A small hole polaron in GeNb2Te4 (P21/c, monoclinic) was studied in r2SCAN+rVV10 (remark: no self-trapped carrier was found), where its trapping energy equals 0.00 eV.

A small hole polaron in SrLa2O4 (Fd-3m, cubic) was studied in r²SCAN, where its trapping energy equals 0.55 eV.

A small electron polaron in RbNaZn2P2 (P-3m1, trigonal) was studied in r²SCAN (remark: no self-trapped carrier was found), where its trapping energy equals 0.00 eV.

A self-trapped hole in Bi4(P2Se6)3 (P-1) was studied in r2SCAN+rVV10, where its trapping energy equals 0.11 eV, its level energy relative to the VBM (E − E_VBM) equals 0.53 eV and its lattice distortion energy equals 0.42 eV.

A small electron polaron in MgZnSeS (P3m1, trigonal) was studied in r²SCAN (remark: no self-trapped carrier was found), where its trapping energy equals 0.00 eV.